Simulation summary

monoclinic I4 K1 Na2 Rb1 (No. 10) by r2SCAN+rVV10 => quadrupole coupling size (K) 0.944 MHz, highest NQR line (K) 0.475 MHz
Sc2Pd2Ag (P4/mbm) by r2SCAN meta-GGA => quadrupole coupling size (Pd) 118 MHz, highest NQR line (Pd) 34.1 MHz, field gradient Vzz (Ag) 10.6 ×10²¹ V/m², field gradient's asymmetry (Ag) 0.00
rhombohedral Br6 Ca1 Rb4 (No. 167) by r2SCAN+rVV10 => quadrupole coupling size (Br) 30.9 MHz, highest NQR line (Br) 16.4 MHz
Y8CP3S3 (R-3m) by r2SCAN meta-GGA => quadrupole coupling size (S) 1.41 MHz, highest NQR line (S) 0.729 MHz
tetragonal Ge4 Ta1 Zr5 (No. 83) by r2SCAN meta-GGA => quadrupole coupling size (Ge) 34.3 MHz, highest NQR line (Ge) 5.68 MHz
hexagonal Al1 B1 Ta2 (No. 194) by r2SCAN meta-GGA => quadrupole coupling size (Al) 14.8 MHz, highest NQR line (Al) 4.44 MHz, field gradient Vzz (B) 0.12 ×10²¹ V/m², field gradient's asymmetry (B) 0.00, quadrupole coupling size (B) 0.115 MHz, highest NQR line (B) 0.057 MHz
monoclinic Ba1 Mn1 Se3 (No. 11) by r2SCAN+rVV10 => quadrupole coupling size (Mn) 8.42 MHz, highest NQR line (Mn) 2.51 MHz
tetragonal Mn1 Ni1 Rh2 (No. 119) by r2SCAN meta-GGA => quadrupole coupling size (Ni) 1.66 MHz, highest NQR line (Ni) 0.828 MHz
hexagonal Hf3 Sn3 Ti2 (No. 193) by r2SCAN meta-GGA => quadrupole coupling size (Ti) 15.8 MHz, highest NQR line (Ti) 3.40 MHz, field gradient Vzz (Sn) 11.8 ×10²¹ V/m², field gradient's asymmetry (Sn) 0.52
tetragonal Nb1 O4 Ti1 (No. 109) by r2SCAN+U => quadrupole coupling size (Nb) 22.6 MHz, highest NQR line (Nb) 3.48 MHz
La2Cu2Ga (Immm) by r2SCAN meta-GGA => quadrupole coupling size (Cu) 27.0 MHz, highest NQR line (Cu) 13.5 MHz, field gradient Vzz (Ga) 0.50 ×10²¹ V/m², field gradient's asymmetry (Ga) 0.62, quadrupole coupling size (Ga) 2.05 MHz, highest NQR line (Ga) 1.09 MHz
Sb(SH)S (Pnma) by r2SCAN+rVV10 => quadrupole coupling size (H) 0.144 MHz, highest NQR line (H) 0.109 MHz